Simulation summary

| crystal | space group | case | method | remark | result |
|---|---|---|---|---|---|
| orthorhombic perovskite CaHfS3 | - | - | r2SCAN | - | mean force-constant self-term for Ca 69 N/m; mean force-constant self-term for Hf 175 N/m; mean force-constant self-term for S 116 N/m |
| orthorhombic WNi6Pt5 | Immm | - | r2SCAN | - | magnetic moment on the tungsten atom -0.14 Bohr magnetons |
| monoclinic MgZn2Te3 | Cc | - | HSE06 | - | computed Eg 2.52 eV |
| orthorhombic ZnAlON | Pca21 | mobile electrons | HSE06+SOC | - | Seebeck coefficient (1e+18 cm⁻³ doping, 600 K) -426 μV K⁻¹; Seebeck coefficient (1e+19 cm⁻³ doping, 600 K) -234 μV K⁻¹; Seebeck coefficient (1e+20 cm⁻³ doping, 600 K) -82 μV K⁻¹ |
| trigonal Ti3SbO2 | P-3m1 | at p = 6 GPa | SOGGA11 | - | electronic density of states near the Fermi level (within about 0.2 eV) 0.879 states/eV per atom |
| hexagonal Pt3Pd3Zn | P63/m | neutral oxygen in an interstitial position, cell size N_atoms = 28 | OFR2 | - | electronic density of states near the Fermi level (within about 0.4 eV) 1.151 states/eV per atom |
| monoclinic NaBS4O14 | P21/c | - | r2SCAN | - | B 2p orbital occupancy per atom 1.1; occupied B 2p band center relative to the valence band maximum -7.41 eV; S 3p orbital occupancy per atom 1.4; occupied S 3p band center relative to the valence band maximum -6.43 eV; O 2p orbital occupancy per atom 4.8; occupied O 2p band center relative to the valence band maximum -2.84 eV |
| cubic Ni4TiGeO8 | F-43m | (111) surface plane, terminated by half a plane of Ni over 4 O and Ti and, on the other side, terminated by half a plane of Ni over 4 O and Ge | r2SCAN+U | - | γ_avg 2.06 J m⁻²; height of occupied surface states above the valence-band maximum (VBM) 0.33 eV; onset of empty surface states below the bulk CB edge 1.91 eV; mean tensile surface stress τ (in-plane average) -1.1 N/m |
| rhombohedral Y2MnIr3 | R-3m | - | r2SCAN | - | net magnetic moment μ 0.52 Bohr magnetons per atom |
| Hf(0001) on KTaO3(110) (cubic perovskite structure) | - | - | r2SCAN+rVV10 | this method failed its lab check | ideal work of separation (W_sep) 2.29 J m⁻²; work of adhesion (capped at twice the metal surface energy) 2.29 J m⁻²; θc 87 ° |
| triclinic Ru2Ga13 | P-1 | - | r2SCAN | - | ⟨V_Bader⟩(Ru) 18.6 Å^3; ⟨V_Bader⟩(Ga) 16.4 Å^3 |
| trigonal BaMgRu2O8 | P-3 | - | HSE06 | - | largest unsigned sphere-projected magnetic moment among ruthenium sites 0.84 Bohr magnetons; largest unsigned sphere-projected magnetic moment among oxygen sites 0.25 Bohr magnetons |
| BN | F-43m | +2.25% shear strain between [110] and [001] | SevenNet-l3i5 (machine-learned potential) | - | lowest optical phonon frequency at Γ (imaginary shown as negative) 778.4 cm^-1 |
| PbNiSi2O6 | C2/c | - | r2SCAN+U | - | effective mass of electrons along the crystallographic b axis 13 m₀; electron effective mass me* at 5° from a 23 m₀ |
| orthorhombic RuC4O4 | Ibam | - | GLLB-SC | - | computed lowest direct band-gap energy E_dir 3.390 eV |
| orthorhombic KVO(PO4) | P212121 | - | r2SCAN+U and HSE06 | - | ε(0) 5.5 |
| orthorhombic Sc4MgCu3 | Pmmm | - | r2SCAN | - | ρλ along the worst axis 15.5 ×10⁻¹⁶ Ω m² |
| rhombohedral PbZrO3 | R-3c | - | r2SCAN shifted to the HSE06 gap+SOC | - | lowest photon energy with direct absorption coefficient α_dir ≥ 1 μm⁻¹ 3.41 eV; computed absorption onset energy minus bandgap 0.00 eV; lowest photon energy with direct absorption coefficient α_dir ≥ 10 μm⁻¹ 3.80 eV; α_direct at λ = 589 nm 0.00 per μm; theoretical maximum power conversion efficiency of a 0.5 μm thick solar cell from direct absorption 1.6 % |
| Na3AuO | Pm-3m | - | LDA | - | hole effective mass (harmonic mean over directions) 0.598 m₀ |
| monoclinic CaIBr | P21/m | - | r2SCAN+rVV10 | - | energy cost of exfoliation per unit area (ΔE_exf) 9.0 meV/Å^2; E_exfoliation 49 meV per atom; exfoliation energy for a more favorable stacking order 9.7 meV/Å^2 |
| tetragonal Y4ZnAl3 | P4/mmm | (110) surface plane, 5.0-Å-thick slab | PBEsol | - | computed Eg 0.00 eV |
| SrGdMnGaO6 | P21 | - | r2SCAN+U | the magnetic order is undecided | largest local moment 6.89 Bohr magnetons; μ_0M_s 0.00 T; energy by which FM order is favored over the best competing order 0.0 meV per magnetic atom |
| trigonal Sn2PbSi | P3m1 | at p = 4.5 GPa | PBEsol | - | electronic density of states near the Fermi level (within about 0.2 eV) 0.185 states/eV per atom |
| orthorhombic SrV10O15 | Cmce | - | r2SCAN+U | - | conduction-band density-of-states effective mass 6.9 m₀; effective density of states in the conduction band at 300 K 4.5e+20 per cm³; separation between the lowest conduction band and the next one of the same spin 0.00 eV; mh* (DOS) 25 m₀; effective density of states in the valence band at 300 K 3.1e+21 per cm³; separation of the two highest valence bands in the VBM spin channel 0.00 eV |
| trigonal LiCdScCl6 | P-31c | - | HSE06 | - | computed minimum direct energy gap 5.21 eV; computed energy gap including spin-orbit interaction 5.20 eV |
| non-crystalline Ga–Ge–Te (8 at.% Ga, 14 at.% Ge and 78 at.% Te) | - | - | r2SCAN+rVV10 | a learned potential made the glass | harmonic vibrational heat capacity per unit mass at 500 K 0.214 J g⁻¹ K⁻¹; harmonic vibrational heat capacity per unit mass at 600 K 0.215 J g⁻¹ K⁻¹ |
| Sc4GaBiO | Cmcm | - | r2SCAN | - | magnitude of CQ(Bi) 39.0 MHz; maximum bismuth nuclear quadrupole resonance (NQR) frequency 6.46 MHz; EFG Vzz (O) 2.83 ×10²¹ V/m²; η of the EFG at O 0.02; magnitude of CQ(O) 1.75 MHz; maximum oxygen nuclear quadrupole resonance (NQR) frequency 0.526 MHz |
| Rb3Al2H9 | P63/mmc | - | r2SCAN | - | conduction-band density-of-states effective mass 0.87 m₀; effective density of states in the conduction band at 300 K 2e+19 per cm³; energy difference between the first and second conduction bands 0.00 eV; mh 1.9 m₀; mh* (DOS) 3.9 m₀; effective density of states in the valence band at 300 K 2e+20 per cm³ |
| CeNiGa | Pnma | - | r2SCAN | - | EFG Vzz (Ni) 2.55 ×10²¹ V/m²; η of the EFG at Ni 0.58; magnitude of CQ(Ni) 10.0 MHz; maximum nickel nuclear quadrupole resonance (NQR) frequency 5.27 MHz; EFG Vzz (Ga) -2.18 ×10²¹ V/m²; η of the EFG at Ga 0.47 |
| CaInBr3 | Cmcm | - | r2SCAN+rVV10 | - | root mean square displacement (RMSD) of Ca along the crystallographic a axis at 298 K 0.119 angstrom; √⟨u_b²⟩ of Ca at 298 K 0.160 angstrom; √⟨u_c²⟩ of Ca at 298 K 0.144 angstrom; root mean square displacement (RMSD) of In along the crystallographic a axis at 298 K 0.198 angstrom; √⟨u_b²⟩ of In at 298 K 0.232 angstrom; √⟨u_c²⟩ of In at 298 K 0.264 angstrom |
| cubic Cr3Rh | Pm-3n | - | r2SCAN+SOC | - | magnetic anisotropy constant K -2.48 MJ/m³; magnetic anisotropy energy (MAE) -0.28 meV per magnetic atom |
| trigonal Co9InSn2 | P-3m1 | - | r2SCAN | - | computed Eg 0.00 eV |